Simulation summary

PBE predicts that orthorhombic La<sub>4</sub>N<sub>2</sub>O<sub>3</sub> (No. 58) has a cell volume V (Z = 2) of 319.6 Å³.
MS2 predicts that trigonal SrCa<sub>2</sub>P<sub>2</sub> (No. 164) has a cell volume V of 143.0 Å³ and a number of atoms in the cell of 5.
r2SCAN gives ZnCrO4 (Cmcm) a cell volume V of 286.1 Å³ and a number of formula units Z of 4.
r2SCAN predicts that cubic elemental iron (No. 217) has a cell volume V (58 atoms) of 701.8 Å³.
SevenNet-l3i5 (machine-learned potential) predicts that rhombohedral CoPtF<sub>6</sub> (No. 148) has a cell volume V (hexagonal axes) of 318.3 Å³ and a number of atoms in the cell of 24.
r2SCAN predicts that TiNb2 (I4/mmm) has a cell volume V of 106.1 Å³ and a number of atoms in the cell of 6.
r2SCAN predicts that Ta2Nb3Ni (R-3m) has a cell volume V (hexagonal axes) of 308.1 Å³, a number of atoms in the cell of 18 and a volume per atom of 17.12 Å³.
PBE predicts that monoclinic TiTaRu<sub>2</sub>Si<sub>4</sub> (No. 10) has a cell volume V (8 atoms) of 116.1 Å³ and a volume per atom of 14.52 Å³.
SevenNet-0 (machine-learned potential) gives cubic VZn<sub>3</sub> (No. 225) a cell volume V (16 atoms) of 225.6 Å³.
PBEsol predicts that W3SiGe5 (C2) has a cell volume V of 263.7 Å³ and a number of atoms in the cell of 18.
r2SCAN gives rhombohedral Cs<sub>3</sub>TlI<sub>4</sub> (No. 166) a cell volume V (hexagonal axes) of 1315 Å³ and a number of formula units Z of 3.
r2SCAN predicts that TiMo2S4 (C2/m) has a cell volume V of 235.3 Å³ and a number of atoms in the cell of 14.
PBE gives tetragonal MoNi (No. 123) a cell volume V of 26.40 Å³ and a number of atoms in the cell of 2.
r2SCAN+rVV10 predicts that Fr5AuH4 (Immm) has a cell volume V (20 atoms) of 724.6 Å³.
r2SCAN+rVV10 predicts that Pb4GeSe3Te2 (R-3m) has a cell volume V (hexagonal axes) of 882.2 Å³ and a number of formula units Z of 3.
SCAN+rVV10 predicts that rhombohedral ZnIn<sub>2</sub>SnO<sub>6</sub> (No. 148) has a cell volume V (hexagonal axes, 30 atoms) of 367.5 Å³.
MACE-MPA-0 (machine-learned potential) gives orthorhombic Hf<sub>2</sub>SnGeO<sub>8</sub> (No. 71) a cell volume V of 286.6 Å³ and a number of formula units Z of 2.
BLYP gives monoclinic potassium triborate (No. 14) a cell volume V (108 atoms) of 1404 Å³.
PBEsol gives RuO2 (Fm-3m) a cell volume V (Z = 4) of 108.5 Å³.
rSCAN gives cubic IrPdCuGa (No. 216) a cell volume V (Z = 4) of 215.6 Å³ and a volume per atom of 13.48 Å³.
PBEsol gives orthorhombic PbAg<sub>2</sub>GeO<sub>4</sub> (No. 23) a cell volume V (16 atoms) of 232.4 Å³.
MS-B86bl predicts that hexagonal titanium(III) nitride (No. 194) has a cell volume V (4 atoms) of 45.21 Å³ and a volume per atom of 11.30 Å³.
r2SCAN gives rhombohedral Mg<sub>4</sub>RhNi<sub>2</sub>Ag (No. 166) a cell volume V (hexagonal axes) of 358.5 Å³, a number of atoms in the cell of 24 and a volume per atom of 14.94 Å³.
r2SCAN predicts that cubic Rh<sub>2</sub>CoGa (No. 225) has a cell volume V (Z = 4) of 209.6 Å³.
PBEsol predicts that CaGdSeS (P4mm) (remark: not the ground state) has a cell volume V (Z = 2) of 183.6 Å³.
r2SCAN predicts that tetragonal V<sub>4</sub>MoPt<sub>5</sub> (No. 123) has a cell volume V of 144.3 Å³ and a number of formula units Z of 1.
r2SCAN+rVV10 predicts that orthorhombic CsNiPdF<sub>5</sub> (No. 74) has a cell volume V (32 atoms) of 498.6 Å³.
PBEsol gives Mg2SiO4 (Fddd) a cell volume V (Z = 8) of 584.7 Å³.
PBEsol predicts that cubic Ba<sub>2</sub>GaVO<sub>6</sub> (No. 225) has a cell volume V of 484.6 Å³ and a number of atoms in the cell of 40.
PET-OMat-S (machine-learned potential) predicts that orthorhombic NbRuIrCo (No. 47) has a cell volume V of 56.33 Å³, a number of atoms in the cell of 4 and a volume per atom of 14.08 Å³.
r2SCAN+D4 predicts that rhombohedral Ho<sub>2</sub>SiBr<sub>2</sub> (No. 166) has a cell volume V (hexagonal axes, Z = 3) of 425.4 Å³.
r2SCAN predicts that trigonal BaMg<sub>5</sub>Bi<sub>4</sub> (No. 164) has a cell volume V (Z = 1) of 310.6 Å³.